Simulation summary

1. Pa2N3Cl (C2/m), at 600 K: r²SCAN+rVV10 frequency below which heat is carried in 100 nm grains (50%) 61 cm-1, frequency below which heat is carried in 100 nm grains (90%) 460 cm-1
2. MoBr3 (P63/mcm), at 300 K: r²SCAN+U+rVV10 frequency below which heat is carried in 100 nm grains (50%) 55 cm-1, frequency below which heat is carried in 100 nm grains (90%) 218 cm-1
3. Ag$_2$GeMgSe$_4$ (I$\bar{4}$), absolute temperature 300 K: r²SCAN+rVV10 frequency below which heat is carried in 100 nm grains (50%) 36 cm-1, frequency below which heat is carried in 100 nm grains (90%) 105 cm-1
4. AsGePZn (R3m), absolute temperature 600 K: r²SCAN frequency below which heat is carried in 100 nm grains (50%) 75 cm-1, frequency below which heat is carried in 100 nm grains (90%) 122 cm-1
5. IrSbTe (P2$_1$3), absolute temperature 300 K: r²SCAN frequency below which heat is carried in 100 nm grains (50%) 84 cm-1, frequency below which heat is carried in 100 nm grains (90%) 135 cm-1
6. hafnium zirconium platinum antimonide (Hf$_2$ZrPt$_4$Sb$_4$) (I$\bar{4}$2m), absolute temperature 600 K: r²SCAN frequency below which heat is carried in 100 nm grains (50%) 52 cm-1, frequency below which heat is carried in 100 nm grains (90%) 124 cm-1
7. CuAl2CrTi2S8 (Cm), at 600 K: r²SCAN frequency below which heat is carried in 100 nm grains (50%) 63 cm-1, frequency below which heat is carried in 100 nm grains (90%) 144 cm-1
8. RbSmSe2 (R-3m), at 300 K: r²SCAN+rVV10 frequency below which heat is carried in 100 nm grains (50%) 59 cm-1, frequency below which heat is carried in 100 nm grains (90%) 135 cm-1
9. BiCu$_2$O$_6$P (Pnma), absolute temperature 600 K: r²SCAN frequency below which heat is carried in 100 nm grains (50%) 81 cm-1, frequency below which heat is carried in 100 nm grains (90%) 468 cm-1
10. yttrium gold oxide (Y$_3$AuO$_6$) (P$\bar{1}$), absolute temperature 600 K: r²SCAN frequency below which heat is carried in 100 nm grains (50%) 79 cm-1, frequency below which heat is carried in 100 nm grains (90%) 312 cm-1
11. SbO(PO4) (C2/c), at 600 K: r²SCAN frequency below which heat is carried in 100 nm grains (50%) 91 cm-1, frequency below which heat is carried in 100 nm grains (90%) 341 cm-1
12. cadmium oxide (CdO) (P3m1), absolute temperature 300 K: r²SCAN frequency below which heat is carried in 100 nm grains (50%) 66 cm-1, frequency below which heat is carried in 100 nm grains (90%) 155 cm-1
13. terbium gold antimonide (Tb$_3$Au$_3$Sb$_4$) (I$\bar{4}$3d), absolute temperature 600 K: r²SCAN frequency below which heat is carried in 100 nm grains (50%) 29 cm-1, frequency below which heat is carried in 100 nm grains (90%) 73 cm-1
14. strontium calcium zinc antimonide (SrCaZnSb$_2$) (Cmc2$_1$), absolute temperature 300 K: r²SCAN+rVV10 frequency below which heat is carried in 100 nm grains (50%) 59 cm-1, frequency below which heat is carried in 100 nm grains (90%) 151 cm-1
15. lithium niobium oxide (Li$_3$NbO$_4$) (Pmn2$_1$), absolute temperature 600 K: r²SCAN frequency below which heat is carried in 100 nm grains (50%) 85 cm-1, frequency below which heat is carried in 100 nm grains (90%) 282 cm-1
16. BaMn$_2$O$_8$P$_2$ (R$\bar{3}$), absolute temperature 300 K: r²SCAN+U frequency below which heat is carried in 100 nm grains (50%) 77 cm-1, frequency below which heat is carried in 100 nm grains (90%) 301 cm-1
17. CdI2-type SiS2 (P-3m1), at 300 K: r²SCAN+rVV10 frequency below which heat is carried in 100 nm grains (50%) 158 cm-1, frequency below which heat is carried in 100 nm grains (90%) 301 cm-1
18. AsS$_2$ (P2$_1$), absolute temperature 300 K: r²SCAN+rVV10 frequency below which heat is carried in 100 nm grains (50%) 38 cm-1, frequency below which heat is carried in 100 nm grains (90%) 70 cm-1
19. strontium zinc bismuth arsenide (Sr$_2$ZnBiAs) (Cmc2$_1$), absolute temperature 600 K: r²SCAN+rVV10 frequency below which heat is carried in 100 nm grains (50%) 38 cm-1, frequency below which heat is carried in 100 nm grains (90%) 107 cm-1
20. CaCoGe$_2$O$_6$ (C2/c), absolute temperature 600 K: r²SCAN+U frequency below which heat is carried in 100 nm grains (50%) 81 cm-1, frequency below which heat is carried in 100 nm grains (90%) 242 cm-1
21. MoO$_{11}$P$_3$Si (R$\bar{3}$c), absolute temperature 600 K: r²SCAN+U frequency below which heat is carried in 100 nm grains (50%) 54 cm-1, frequency below which heat is carried in 100 nm grains (90%) 278 cm-1
22. monoclinic NdO$_4$P, absolute temperature 600 K: r²SCAN frequency below which heat is carried in 100 nm grains (50%) 70 cm-1, frequency below which heat is carried in 100 nm grains (90%) 487 cm-1
23. silver magnesium fluoride (Ag$_2$MgF$_8$) (P2$_1$/c), absolute temperature 600 K: r²SCAN frequency below which heat is carried in 100 nm grains (50%) 48 cm-1, frequency below which heat is carried in 100 nm grains (90%) 209 cm-1
24. magnesium nickel oxide (Mg$_3$NiO$_4$) (Cmmm), absolute temperature 300 K: r²SCAN+U frequency below which heat is carried in 100 nm grains (50%) 213 cm-1, frequency below which heat is carried in 100 nm grains (90%) 414 cm-1
25. Nb2Co2GaSb (I-42d), at 300 K: r²SCAN frequency below which heat is carried in 100 nm grains (50%) 117 cm-1, frequency below which heat is carried in 100 nm grains (90%) 196 cm-1
26. FFeO$_4$P (C2/c), absolute temperature 600 K: r²SCAN+U frequency below which heat is carried in 100 nm grains (50%) 75 cm-1, frequency below which heat is carried in 100 nm grains (90%) 304 cm-1
27. O$_{24}$P$_6$Sn$_3$W (R3), absolute temperature 300 K: r²SCAN frequency below which heat is carried in 100 nm grains (50%) 66 cm-1
28. ordered Ba$_{0.5}$Ca$_{0.5}$Al$_2$O$_4$ (Imm2), absolute temperature 300 K: r²SCAN frequency below which heat is carried in 100 nm grains (50%) 123 cm-1, frequency below which heat is carried in 100 nm grains (90%) 433 cm-1
29. Ba$_6$SeTe$_5$ (C2/m), absolute temperature 600 K: r²SCAN+rVV10 frequency below which heat is carried in 100 nm grains (50%) 46 cm-1, frequency below which heat is carried in 100 nm grains (90%) 80 cm-1
30. SiTe (Cmc2$_1$), absolute temperature 300 K: r²SCAN+rVV10 frequency below which heat is carried in 100 nm grains (50%) 71 cm-1, frequency below which heat is carried in 100 nm grains (90%) 255 cm-1
31. Nd3Au3Sb4 (I-43d), at 600 K: r²SCAN+rVV10 frequency below which heat is carried in 100 nm grains (50%) 33 cm-1, frequency below which heat is carried in 100 nm grains (90%) 73 cm-1
32. B$_5$Be$_6$CsNa$_2$O$_{15}$ (C2), absolute temperature 300 K: r²SCAN frequency below which heat is carried in 100 nm grains (50%) 342 cm-1, frequency below which heat is carried in 100 nm grains (90%) 602 cm-1